According to DFT-r2SCAN, the Cu2As–ZnO (0001) interface has an interface energy of 0.85 J/m².
At the DFT-r2SCAN level, ScCo on 6H-SiC(000-1) shows an interface energy of 1.77 J/m².
At the DFT-r2SCAN level, the CuAl2–SiGe (001) interface shows an interface energy of 0.96 J/m².
At the DFT-r2SCAN level, the Pd–3C-SiC (110) interface shows an interface energy of 0.00 J/m².
According to DFT-r2SCAN, the TaB–c-BN (001) interface has an interface energy of 4.22 J/m².
At the DFT-r2SCAN level, the Ti–BeTe (001) interface shows an interface energy of 0.04 J/m².
At the DFT-r2SCAN level, the Er3Si5–AlGaSb2 (001) interface shows an interface energy of 0.36 J/m².
According to DFT-r2SCAN, the RhSi–H-terminated diamond (110) interface has an interface energy of 0.41 J/m².